Formula, Symmetry, System, Theory, Remark, Result
ZrSiS, P4/nmm, -, r2SCAN, "may be too low, without LO-TO splitting", highest phonon frequency 397 cm-1
hafnium iridium germanide (HfIrGe), P6̄m2, -, PBEsol, -, "elastic constant C13 107.7 GPa; elastic constant C33 286.0 GPa; elastic constant C44 80.81 GPa; Drude plasma energy (mean over directions) 5.006 eV; Drude plasma energy (along c) 6.217 eV; resistivity times mean free path, ρλ (mean over directions) 10.16 10⁻¹⁶ Ω m²"
Y₂GeO₄(CO₃), P1̄, p-type carriers, r2SCAN + SOC, "The holes are so heavy that they may hop rather than move in bands, which the calculation assumes", Seebeck coefficient at 900 K (doping 1e+18 per cm³) 790 μV/K; Seebeck coefficient at 900 K (doping 1e+19 per cm³) 591 μV/K; Seebeck coefficient at 900 K (doping 1e+20 per cm³) 392 μV/K; Seebeck coefficient at 900 K (doping 1e+21 per cm³) 188 μV/K
MgZrRh4Zn2, P4/mmm, -, r2SCAN, -, plasma energy 4.8 eV; root mean square Fermi speed 0.61 ×10⁶ m/s; states of both spins at Fermi level 0.35 per eV per atom; electron phonon coupling lambda 0.18; transport electron phonon coupling 0.19; phonon energy below which half of the transport coupling lies 16 meV